First-principles data

TcRu2RhB6 (P-6m2, No. 187) was studied in DFT-r2SCAN, where its calculated density equals 8.25 g/cc, its ΔE vs. competing phases equals 31 meV per atom, its E_coh equals 6.52 eV/atom and its DOS at the Fermi level equals 0.27 per eV per atom. TiRuNiSi2 (I-4m2, No. 119) was studied in DFT-PBEsol, where its calculated density equals 6.395 g/cc, its average nearest-neighbor distance ⟨dNN⟩ equals 2.398 angstrom, its cell parameter a equals 3.727 angstrom, its c-axis length equals 9.863 angstrom and its average Ti-site bond length (16 nearest neighbors) equals 2.980 angstrom. CsFe2F7 (Cmmm, No. 65) was studied in r2SCAN+U, where its calculated density equals 4.04 g/cc and its ΔE vs. competing phases equals 1 meV per atom. Within DFT-r2SCAN, CaBeC (P63/mmc) is found to have a calculated density of 2.74 g/cc, an E_coh of 4.50 eV/atom and a DOS at the Fermi level of 0.10 per eV per atom. Li2ThF6 (Fm-3m) was studied in DFT-r2SCAN, where its calculated density equals 6.24 g/cc, its ΔE vs. competing phases equals 200 meV per atom and its E_coh equals 5.29 eV/atom. Within DFT-r2SCAN, LaB9 (P-3m1, No. 164) is found to have a calculated density of 3.65 g/cc, a ΔE vs. competing phases of 23 meV per atom, an E_coh of 6.38 eV/atom and a DOS at the Fermi level of 0.06 per eV per atom. Within DFT-r2SCAN, Rb2NbOBr5 (I4mm, No. 107) is found to have a calculated density of 3.84 g/cc, a ΔE vs. competing phases of 19 meV per atom and an E_coh of 3.69 eV/atom. Within DFT-PBE, NbIrSi (Pnma, No. 62) is found to have a calculated density of 11.55 g/cc, a ΔE vs. competing phases of -190 meV per atom, an E_coh of 7.16 eV/atom and a DOS at the Fermi level of 0.23 per eV per atom. A15 V3Pt (Pm-3n) was studied in DFT-PBEsol, where its calculated density equals 10.75 g/cc and its DOS at the Fermi level equals 1.55 per eV per atom. Within DFT-r2SCAN, Hf2CN (I41/amd) is found to have a calculated density of 13.20 g/cc, a ΔE vs. competing phases of -13 meV per atom, an E_coh of 7.85 eV/atom and a DOS at the Fermi level of 0.20 per eV per atom. MgIn3 (Pm-3m) was studied in DFT-r2SCAN, where its calculated density equals 6.30 g/cc, its ΔE vs. competing phases equals 15 meV per atom, its E_coh equals 2.30 eV/atom and its DOS at the Fermi level equals 0.32 per eV per atom. Within r2SCAN+rVV10, Zr2BiN (P63/mmc, No. 194) is found to have a calculated density of 9.32 g/cc, a ΔE vs. competing phases of 130 meV per atom, an E_coh of 5.94 eV/atom and a DOS at the Fermi level of 0.40 per eV per atom. Cs2ScGaBr6 (Fm-3m, No. 225) was studied in r2SCAN+rVV10, where its calculated density equals 4.10 g/cc, its ΔE vs. competing phases equals 56 meV per atom and its E_coh equals 3.52 eV/atom. ScBeC (P-6m2, No. 187) was studied in DFT-r2SCAN, where its calculated density equals 3.58 g/cc, its ΔE vs. competing phases equals -44 meV per atom, its E_coh equals 5.69 eV/atom and its DOS at the Fermi level equals 0.35 per eV per atom. K2Co2O5 (C2/m) was studied in r2SCAN+U, where its calculated density equals 3.45 g/cc and its ΔE vs. competing phases equals 162 meV per atom. WAl5 (R-3c, No. 167) was studied in DFT-r2SCAN, where its calculated density equals 5.83 g/cc, its ΔE vs. competing phases equals 13 meV per atom, its E_coh equals 4.49 eV/atom and its DOS at the Fermi level equals 0.24 per eV per atom. When WAl5 (δ, hexagonal, P63) is measured, the density is 5.71 g/cm³ (X-ray).